Computed values

At the r²SCAN+rVV10 with HSE06 band edges level, O_Se in 4H-GaSe (2b site (1/3, 2/3, 0.61), under the growth conditions most favorable for the defect) shows a defect formation energy at the valence band maximum (q = 0) of 0.98 eV and a defect formation energy at the valence band maximum (q = -1) of 2.88 eV.

According to r²SCAN with HSE06 band edges, V_N in Sr2PO3N in Pnma (at the allowed chemical potentials that minimize its formation energy) has a defect formation energy at the valence band maximum (q = +2) of -1.95 eV, a defect formation energy at the valence band maximum (q = +1) of -1.53 eV, a defect formation energy at the valence band maximum (q = 0) of 2.57 eV and a defect formation energy at the valence band maximum (q = -1) of 7.26 eV.

At the r²SCAN+rVV10 with HSE06 band edges level, Te_S in ordered ZnTe0.8S0.2 in Imm2 (at the allowed chemical potentials that minimize its formation energy) (remark: Its formation energy is below zero at every Fermi level, so either the crystal takes up this defect in bulk, or a competing phase that would limit it isn't listed) shows a defect formation energy at the valence band maximum (q = 0) of -0.24 eV.

At the r²SCAN+rVV10 with HSE06 band edges level, Mg on In's site in AgInTeS in Cc (in the growth that favours it most) shows a defect formation energy at the valence band maximum (q = 0) of 1.46 eV and a defect formation energy at the valence band maximum (q = -1) of 1.50 eV.

At the r²SCAN with HSE06 band edges level, S_N in cubic BN (at the allowed chemical potentials that minimize its formation energy) (remark: further charges may be stable) shows a defect formation energy at the valence band maximum (q = +1) of 1.50 eV and a defect formation energy at the valence band maximum (q = 0) of 7.18 eV.

According to r²SCAN with HSE06 band edges, V_Nb in titanium niobium oxide (TiNb3O6) in R-3 (at the allowed chemical potentials that minimize its formation energy) (remark: further charges may be stable) has a defect formation energy at the valence band maximum (q = +3) of 2.34 eV, a defect formation energy at the valence band maximum (q = +1) of 2.52 eV, a defect formation energy at the valence band maximum (q = 0) of 2.93 eV, a defect formation energy at the valence band maximum (q = -1) of 3.74 eV, a defect formation energy at the valence band maximum (q = -2) of 4.46 eV and a defect formation energy at the valence band maximum (q = -3) of 5.56 eV.

At the r²SCAN with HSE06 band edges level, Cl_O in ordered Sr0.8Ca0.2O in I4/m (2b lattice site, (x, y, z) = (0, 0, 0.5), growth limit where this defect forms most easily) (remark: further charges may be stable) shows a defect formation energy at the valence band maximum (q = +1) of -2.59 eV and a defect formation energy at the valence band maximum (q = 0) of 2.28 eV.

At the r²SCAN+rVV10 with HSE06 band edges level, interstitial Bi in Ca4Bi2O in I4/mmm (in the growth that favours it most) shows a defect formation energy at the valence band maximum (q = -1) of 3.46 eV.

At the r²SCAN with HSE06 band edges level, Zr_Y in barium yttrium oxide (Ba3Y2O6) in I4/mmm (at the allowed chemical potentials that minimize its formation energy) shows a defect formation energy at the valence band maximum (q = +1) of -3.31 eV, a defect formation energy at the valence band maximum (q = 0) of 0.17 eV and a defect formation energy at the valence band maximum (q = -1) of 4.72 eV.

At the r²SCAN with HSE06 band edges level, interstitial H in CaB2C2 in I4/mcm (in the growth that favours it most) shows a defect formation energy at the valence band maximum (q = +1) of 0.54 eV, a defect formation energy at the valence band maximum (q = 0) of 1.51 eV and a defect formation energy at the valence band maximum (q = -1) of 2.69 eV.

At the r²SCAN with HSE06 band edges level, Se_As in FeSi4As4 in P1 (1a site (0.16, 0.02, 0.31), most favorable growth conditions for the defect) shows a defect formation energy at the valence band maximum (q = +1) of -0.32 eV, a defect formation energy at the valence band maximum (q = 0) of 1.39 eV and a defect formation energy at the valence band maximum (q = -1) of 3.31 eV.

At the r²SCAN with HSE06 band edges level, Sm on the Pt site in CaCl2-type platinum dioxide (μi fixed by the host's decomposition phases) shows a defect formation energy at the valence band maximum (q = 0) of 3.98 eV and a defect formation energy at the valence band maximum (q = -1) of 4.08 eV.

According to r²SCAN with HSE06 band edges, S on Se's site in Zn4Se3S in R3m (site 3a at 0 0 0.81, in the growth that favours it most) has a defect formation energy at the valence band maximum (q = 0) of 0.07 eV.

At the r²SCAN with HSE06 band edges level, Te_Sb in orthorhombic ZnSb (at the allowed chemical potentials that minimize its formation energy) shows a defect formation energy at the valence band maximum (q = +1) of 0.88 eV and a defect formation energy at the valence band maximum (q = -1) of 1.51 eV.

According to r²SCAN+rVV10 with HSE06 band edges, Li_Ca in calcium indium arsenide (Ca3In2As4) in Pnnm (2a site (0, 0, 0), most favorable growth conditions for the defect) has a defect formation energy at the valence band maximum (q = 0) of 0.51 eV and a defect formation energy at the valence band maximum (q = -1) of 0.52 eV.

According to r²SCAN with HSE06 band edges, V_Sn in copper tin phosphide (Cu4SnP10) in R3m (at the allowed chemical potentials that minimize its formation energy) (remark: further charges may be stable) has a defect formation energy at the valence band maximum (q = 0) of 3.19 eV, a defect formation energy at the valence band maximum (q = -1) of 3.21 eV and a defect formation energy at the valence band maximum (q = -2) of 3.30 eV.

According to r²SCAN+rVV10 with HSE06 band edges, S_Se in AgGaP2Se6 in P-31c (at the allowed chemical potentials that minimize its formation energy) has a defect formation energy at the valence band maximum (q = +1) of -0.04 eV and a defect formation energy at the valence band maximum (q = 0) of 0.08 eV.

According to r²SCAN with HSE06 band edges, Sn_i in strontium tin oxide (Sr6SnO8) in Fm-3m (at the allowed chemical potentials that minimize its formation energy) (remark: further charges may be stable) has a defect formation energy at the valence band maximum (q = +4) of -8.06 eV, a defect formation energy at the valence band maximum (q = +3) of -6.45 eV, a defect formation energy at the valence band maximum (q = +2) of -4.79 eV and a defect formation energy at the valence band maximum (q = 0) of 2.23 eV.

At the r²SCAN+rVV10 with HSE06 band edges level, Mg on Al's site in InAlSb2 in I-42d (in the growth that favours it most) shows a defect formation energy at the valence band maximum (q = 0) of 0.85 eV and a defect formation energy at the valence band maximum (q = -1) of 0.88 eV.

At the r²SCAN with HSE06 band edges level, O_i in breyite (CaSiO3) (at the allowed chemical potentials that minimize its formation energy) shows a defect formation energy at the valence band maximum (q = +2) of 1.41 eV, a defect formation energy at the valence band maximum (q = +1) of 1.64 eV, a defect formation energy at the valence band maximum (q = 0) of 2.73 eV, a defect formation energy at the valence band maximum (q = -1) of 5.71 eV and a defect formation energy at the valence band maximum (q = -2) of 8.80 eV.

At the r²SCAN with HSE06 band edges level, Li_Zn in cesium zinc hydride (Cs3ZnH5) in I4/mcm (host decomposition products as atomic reservoirs) (remark: further charges may be stable) shows a defect formation energy at the valence band maximum (q = +1) of 0.11 eV and a defect formation energy at the valence band maximum (q = -1) of 2.88 eV.

At the r²SCAN with HSE06 band edges level, C_O in M-LiTa3O8 (8f position, fractional coordinates 0.12, 0.2, 0.6, synthesis conditions most favouring the defect) (remark: further charges may be stable) shows a defect formation energy at the valence band maximum (q = -2) of 10.86 eV.

According to r²SCAN with HSE06 band edges, Dy_Ca in Ca2Mg2GeSi in P4mm (1a site (0, 0, 0), most favorable growth conditions for the defect) has a defect formation energy at the valence band maximum (q = +1) of 0.32 eV and a defect formation energy at the valence band maximum (q = 0) of 0.81 eV.

At the r²SCAN with HSE06 band edges level, F on O's site in Sc2W3O12 in Pbcn (site 8d at 0.17 0.36 0.2, in the growth that favours it most) shows a defect formation energy at the valence band maximum (q = +1) of -2.14 eV, a defect formation energy at the valence band maximum (q = 0) of 2.10 eV and a defect formation energy at the valence band maximum (q = -1) of 7.41 eV.

According to r²SCAN with HSE06 band edges, Li_Mg in magnesium tin nitride (MgSnN2) in I-42d (host decomposition products as atomic reservoirs) has a defect formation energy at the valence band maximum (q = +2) of 2.17 eV, a defect formation energy at the valence band maximum (q = 0) of 2.40 eV and a defect formation energy at the valence band maximum (q = -1) of 3.22 eV.

According to r²SCAN with HSE06 band edges, Cu_Hg in Cu2HgSiS4 in Pmn2_1 (at the allowed chemical potentials that minimize its formation energy) has a defect formation energy at the valence band maximum (q = 0) of 0.91 eV and a defect formation energy at the valence band maximum (q = -1) of 0.98 eV.

At the r²SCAN with HSE06 band edges level, Cl_O in aluminum titanium oxide (Al4TiO8) in C2/m (4i site at (0.44, 0, 0.08), under the growth conditions most favorable for the defect) (remark: further charges may be stable) shows a defect formation energy at the valence band maximum (q = +1) of -2.15 eV and a defect formation energy at the valence band maximum (q = 0) of 0.86 eV.

At the r²SCAN+rVV10 with HSE06 band edges level, V_Se in ordered Mg0.2Hg0.8Se in I-4m2 (Wyckoff 2c, x = 0, y = 0.5, z = 0.25, in the chemical potential limit that most favors the defect) shows a defect formation energy at the valence band maximum (q = +2) of -0.18 eV, a defect formation energy at the valence band maximum (q = +1) of 0.23 eV and a defect formation energy at the valence band maximum (q = 0) of 0.65 eV.

According to r²SCAN+rVV10 with HSE06 band edges, N_S in BiPS4 in Ibca (16f position, fractional coordinates 0.07, 0.0, 0.66, synthesis conditions most favouring the defect) has a defect formation energy at the valence band maximum (q = +3) of 0.24 eV, a defect formation energy at the valence band maximum (q = +2) of 1.46 eV and a defect formation energy at the valence band maximum (q = -1) of 3.21 eV.

According to r²SCAN with HSE06 band edges, Nd on Ag's site in BaAgSeF in P4/nmm (in the growth that favours it most) has a defect formation energy at the valence band maximum (q = 0) of 4.35 eV.

According to r²SCAN+rVV10 with HSE06 band edges, Sn_Sb in strontium copper antimonide (SrCuSb) in P6_3/mmc (at the allowed chemical potentials that minimize its formation energy) has a defect formation energy at the valence band maximum (q = 0) of 0.09 eV and a defect formation energy at the valence band maximum (q = -1) of 0.10 eV.

At the r²SCAN with HSE06 band edges level, C_O in Zr3O3N2 in Cmcm (Wyckoff 4c, x = 0, y = 0.75, z = 0.25, in the chemical potential limit that most favors the defect) (remark: further charges may be stable) shows a defect formation energy at the valence band maximum (q = +4) of -3.59 eV, a defect formation energy at the valence band maximum (q = +3) of -1.41 eV, a defect formation energy at the valence band maximum (q = +1) of 2.02 eV, a defect formation energy at the valence band maximum (q = 0) of 4.46 eV and a defect formation energy at the valence band maximum (q = -1) of 5.99 eV.